Formula & Symmetry & Functional & Harmonic heat capacity at 298 K by a learned potential [J/(mol K)] \\
\hline
CdZn2O3 & Cmc21 & a learned potential, harmonic, at constant volume, without any electrons' part, on a structure that the potential relaxed and DFT didn't & 120.6 \\
In2AlO4 & P2/m & PET-MAD, harmonic, at constant volume, on a structure that the potential relaxed and DFT didn't & 130.9 \\
Ti3O3N2 & Cmcm & a learned potential, harmonic, at constant volume, without any electrons' part, on a structure that the potential relaxed and DFT didn't & 141.6 \\
Sn2WO7 & P2_1 & PET-MAD, harmonic, at constant volume, on a structure that the potential relaxed and DFT didn't & 184 \\